Computed values

With r2SCAN, we obtain for BHf2Se [No. 194] a ρ_calc of 10.98 g/cm³, an energy above the convex hull of competing phases of -103 meV atom⁻¹, a cohesive energy of 6.55 eV/atom and a DOS at the Fermi level of 0.38 per eV per atom.
Calculations on Zr4Rh5Sn4 intermetallic [No. 215] with r2SCAN yield a ρ_calc of 8.73 g/cm³, a cohesive energy of 5.67 eV/atom and a DOS at the Fermi level of 0.81 per eV per atom.
With r2SCAN, we obtain for Y2CoRhB4 [Pmn21] a ρ_calc of 6.63 g/cm³, a cohesive energy of 6.02 eV/atom and a DOS at the Fermi level of 0.14 per eV per atom.
With r2SCAN+rVV10, we obtain for AgAsTe2Tl [No. 14] a ρ_calc of 7.21 g/cm³, an energy above the convex hull of competing phases of 12 meV atom⁻¹ and a cohesive energy of 2.86 eV/atom.
Calculations on GdIr5 intermetallic [No. 216] with r2SCAN yield a ρ_calc of 18.40 g/cm³ and a cohesive energy of 6.62 eV/atom.
With r2SCAN, we obtain for the lutetium silver nitride Lu3AgN [No. 221] a ρ_calc of 10.76 g/cm³, a cohesive energy of 5.00 eV/atom and a DOS at the Fermi level of 0.47 per eV per atom.
With r2SCAN, we obtain for the zirconium zinc nitride Zr2ZnN [No. 63] a ρ_calc of 6.97 g/cm³, an energy above the convex hull of competing phases of 11 meV atom⁻¹ and a DOS at the Fermi level of 0.48 per eV per atom.
Calculations on the uranium platinum carbide U2PtC2 [No. 139] with r2SCAN yield a ρ_calc of 14.55 g/cm³, an energy above the convex hull of competing phases of 0 meV atom⁻¹, a cohesive energy of 6.86 eV/atom and a DOS at the Fermi level of 0.63 per eV per atom.
Calculations on the potassium manganese antimonide KMnSb2 [No. 129] with r2SCAN yield a ρ_calc of 4.51 g/cm³, an energy above the convex hull of competing phases of 52 meV atom⁻¹, a cohesive energy of 2.66 eV/atom and a DOS at the Fermi level of 0.38 per eV per atom.
With r2SCAN+U, we obtain for F4Li5O2V [No. 12] a ρ_calc of 3.21 g/cm³ and an energy above the convex hull of competing phases of 4 meV atom⁻¹.
With r2SCAN+rVV10, we obtain for the beryllium indium gallium telluride BeInGaTe4 [No. 82] a ρ_calc of 5.57 g/cm³ and a cohesive energy of 3.21 eV/atom.
With r2SCAN, we obtain for the thorium ruthenium boride ThRu2B2 [No. 70] a ρ_calc of 10.19 g/cm³, an energy above the convex hull of competing phases of -51 meV atom⁻¹, a cohesive energy of 6.82 eV/atom and a DOS at the Fermi level of 0.28 per eV per atom.
Calculations on B3CLi [No. 62] with r2SCAN yield a ρ_calc of 2.19 g/cm³, an energy above the convex hull of competing phases of 130 meV atom⁻¹ and a cohesive energy of 5.76 eV/atom.
Calculations on CaHISe [No. 46] with r2SCAN yield a ρ_calc of 3.40 g/cm³, an energy above the convex hull of competing phases of 29 meV atom⁻¹ and a cohesive energy of 3.31 eV/atom.
With r2SCAN, we obtain for Ni3Pd3Te4 [Cm] a ρ_calc of 9.20 g/cm³, a cohesive energy of 3.76 eV/atom and a DOS at the Fermi level of 0.70 per eV per atom.
Calculations on the sodium scandium sulfide NaScS2 [No. 194] with r2SCAN yield a ρ_calc of 2.70 g/cm³, an energy above the convex hull of competing phases of 20 meV atom⁻¹ and a cohesive energy of 4.75 eV/atom.
Calculations on half-Heusler MnIrSb [F-43m] with r2SCAN yield a ρ_calc of 10.72 g/cm³, an energy above the convex hull of competing phases of 28 meV atom⁻¹, a cohesive energy of 4.69 eV/atom and a DOS at the Fermi level of 0.52 per eV per atom.
Calculations on F4K2OTe [No. 63] with r2SCAN yield a ρ_calc of 3.53 g/cm³, an energy above the convex hull of competing phases of 9 meV atom⁻¹ and a cohesive energy of 3.74 eV/atom.
With r2SCAN, we obtain for La2TiO3S2 [Cm] a ρ_calc of 4.79 g/cm³.
With PBEsol, we obtain for the barium strontium chloride BaSrCl4 [No. 123] a ρ_calc of 3.442 g/cm³, a mean nearest-neighbour (NN) spacing of 3.036 angstrom, a Sr–neighbour distance averaged over the 8 closest atoms of 3.023 angstrom and a Ba–neighbour distance averaged over the 8 closest atoms of 3.104 angstrom.
With r2SCAN+rVV10, we obtain for the barium lead oxide Ba2PbO3 [No. 2] a ρ_calc of 7.31 g/cm³, an energy above the convex hull of competing phases of 21 meV atom⁻¹ and a cohesive energy of 5.03 eV/atom.
Calculations on the cesium cadmium carbide Cs6CdC48 [No. 65] with PBEsol yield a ρ_calc of 3.26 g/cm³ and a DOS at the Fermi level of 0.29 per eV per atom.
With r2SCAN, we obtain for the silver tantalum sulfide AgTaS3 [No. 63] a ρ_calc of 6.85 g/cm³, an energy above the convex hull of competing phases of -2 meV atom⁻¹ and a DOS at the Fermi level of 0.01 per eV per atom. When AgTaS3 (phase not stated) is measured, the density is 6.82 g/cm³ (orthorhombic, layered).
Calculations on hilgardite-1A (Ca2B5O9Cl·H2O) [No. 1] with r2SCAN yield a ρ_calc of 2.68 g/cm³, an energy above the convex hull of competing phases of -3 meV atom⁻¹ and a cohesive energy of 6.05 eV/atom. Experiment gives Ca2B5O9Cl·H2O (P1) a density of 2.71 g/cm³ (hilgardite, triclinic, single crystal).
Calculations on the lithium silver gallium fluoride LiAg2GaF6 [No. 225] with r2SCAN yield a ρ_calc of 5.84 g/cm³, an energy above the convex hull of competing phases of 9 meV atom⁻¹ and a cohesive energy of 3.84 eV/atom.
Calculations on ReNi9Ga2 [P4/mmm] with r2SCAN yield a ρ_calc of 10.58 g/cm³, an energy above the convex hull of competing phases of 30 meV atom⁻¹, a cohesive energy of 4.76 eV/atom and a DOS at the Fermi level of 0.61 per eV per atom.
Calculations on BaCdS4Si [No. 82] with r2SCAN yield a ρ_calc of 3.69 g/cm³ and a cohesive energy of 4.13 eV/atom.
Calculations on AlLiO4Si [No. 82] with r2SCAN yield a ρ_calc of 2.62 g/cm³, an energy above the convex hull of competing phases of 71 meV atom⁻¹ and a cohesive energy of 6.00 eV/atom. Experiment gives AlLiO4Si (eucryptite, R-3) a density of 2.657 g/cm³.
With r2SCAN+rVV10, we obtain for Ca2Cl3F [No. 132] a ρ_calc of 2.61 g/cm³, an energy above the convex hull of competing phases of 182 meV atom⁻¹ and a cohesive energy of 4.56 eV/atom.
With r2SCAN+rVV10, we obtain for beryllium phosphide [No. 137] a ρ_calc of 2.25 g/cm³ and a cohesive energy of 4.08 eV/atom. Experimentally, Be3P2 (α, Ia-3) has a density of 2.25 g/cm³.
Calculations on iron tetrafluoride [No. 87] with r2SCAN+U yield a ρ_calc of 3.10 g/cm³.
Calculations on tungsten trioxide [No. 46] with r2SCAN+U yield a ρ_calc of 7.11 g/cm³. Experimentally, WO3 (P21/c) has a density of 7.16 g/cm³.